First-principles data

- HgZn2S3 (Fdd2, No. 43), N on the S site, 16b position, fractional coordinates 0.0, 0.26, 0.13, optimal growth conditions for forming the defect: r²SCAN with HSE06 band edges formation energy ΔE_f with the Fermi level at the center of the bandgap 3.51 eV
- tilasite (CaMg(AsO4)F), As vacancy, in the growth regime where the defect forms most readily: r²SCAN with HSE06 band edges formation energy ΔE_f with the Fermi level at the center of the bandgap 6.23 eV
- KLiYF5 (P2_1/c, No. 14), Zr on the Y site, in the growth regime where the defect forms most readily: r²SCAN with HSE06 band edges formation energy ΔE_f with the Fermi level at the center of the bandgap -1.60 eV
- CdZn4Te4S (Imm2, No. 44), Zn vacancy, Wyckoff position 4d (0, 0.2, 0.05), growth conditions most favorable for the defect: r²SCAN+rVV10 with HSE06 band edges (remark: further charges may be stable) formation energy ΔE_f with the Fermi level at the center of the bandgap 0.64 eV